Calculated properties

[r²SCAN] AgMg2InS4 [Cm, no. 8]: powder d = 6.46 pm/V, largest d with pump and harmonic polarised alike = 11.0 pm/V, Miller ratio = 0.104 pm/V
[r²SCAN] LaAg2BiO2S2 [P4mm, no. 99]: powder d = 51.5 pm/V, largest d with pump and harmonic polarised alike = 60.0 pm/V, Miller ratio = 0.162 pm/V